First-principles data

Formula	Space group	Theory	Result
Pb2SnSe3	Immm, orthorhombic	r²SCAN+rVV10	field gradient Vzz (Pb) -0.34 ×10²¹ V/m²; field gradient's asymmetry (Pb) 0.09; field gradient Vzz (Sn) 0.24 ×10²¹ V/m²; field gradient's asymmetry (Sn) 0.20
CoIr	Pmma, orthorhombic	DFT-r2SCAN	field gradient Vzz (Co) 1.55 ×10²¹ V/m²; field gradient's asymmetry (Co) 0.60; quadrupole coupling size (Co) 15.7 MHz; highest NQR line (Co) 3.24 MHz
Y5Ga2Bi2	Cmce, orthorhombic	r²SCAN+rVV10	field gradient Vzz (Ga) 5.87 ×10²¹ V/m²; field gradient's asymmetry (Ga) 0.02; quadrupole coupling size (Ga) 24.3 MHz; highest NQR line (Ga) 12.1 MHz; field gradient Vzz (Bi) 5.35 ×10²¹ V/m²; field gradient's asymmetry (Bi) 0.52
C6H3Ag2ClO4S	P2_1/c, monoclinic	r²SCAN+rVV10	field gradient Vzz (S) -2.25 ×10²¹ V/m²; field gradient's asymmetry (S) 0.68; quadrupole coupling size (S) 3.78 MHz; highest NQR line (S) 2.03 MHz; field gradient Vzz (Cl) 35.2 ×10²¹ V/m²; field gradient's asymmetry (Cl) 0.08